Simulation summary

compound  symmetry  method  E_f [eV per atom]
In₂WN₄  No. 74  DFT-r2SCAN  -0.18